First-principles data

HgZn2O3 (space group Fdd2) by DFT-r2SCAN => elastic constant (C11) 161 GPa, elastic constant (C12) 99.9 GPa, elastic constant (C13) 114 GPa, elastic constant (C22) 177 GPa, elastic constant (C23) 121 GPa, elastic constant (C33) 136 GPa
triclinic Cu<sub>2</sub>Au<sub>2</sub>Se<sub>7</sub> (space group P-1) by r2SCAN+rVV10 => elastic constant (C24) -3.5 GPa, elastic constant (C25) -2.3 GPa, elastic constant (C26) 13.9 GPa, elastic constant (C34) 0.2 GPa, elastic constant (C35) -6.8 GPa, elastic constant (C36) 2.1 GPa
laihunite (Fe<sub>3</sub>Si<sub>2</sub>O<sub>8</sub>) by r2SCAN+U => elastic constant (C11) 213 GPa, elastic constant (C12) 69.4 GPa, elastic constant (C13) 89.5 GPa, elastic constant (C22) 259 GPa, elastic constant (C23) 98.9 GPa, elastic constant (C33) 243 GPa
Zr2CuAl2 (space group C2/m) by DFT-r2SCAN => elastic constant (C44) 99.4 GPa, elastic constant (C55) 56.2 GPa, elastic constant (C66) 73.3 GPa, elastic constant (C15) 1.9 GPa, elastic constant (C25) -4.7 GPa, elastic constant (C35) -1.3 GPa
β-UO2(SO4) (space group P21/c) by DFT-r2SCAN => elastic constant (C44) 24.7 GPa, elastic constant (C55) 31.4 GPa, elastic constant (C66) 9.6 GPa, elastic constant (C15) -1.4 GPa, elastic constant (C25) 1.1 GPa, elastic constant (C35) -6.3 GPa
C15 LaMg2 (space group Fd-3m) by DFT-r2SCAN => elastic constant (C11) 61.1 GPa, elastic constant (C12) 25.5 GPa, elastic constant (C44) 25.1 GPa
orthorhombic La<sub>3</sub>Mg<sub>4</sub>Ni<sub>4</sub> (space group Immm) by DFT-r2SCAN => elastic constant (C44) 11.7 GPa, elastic constant (C55) 13.6 GPa, elastic constant (C66) 37.6 GPa
CrTa3(PO4)6 (space group R3) by r2SCAN+U => elastic constant (C11) 147 GPa, elastic constant (C12) 25.2 GPa, elastic constant (C13) 51.2 GPa, elastic constant (C33) 76.1 GPa, elastic constant (C44) 60.5 GPa, elastic constant (C14) -12.1 GPa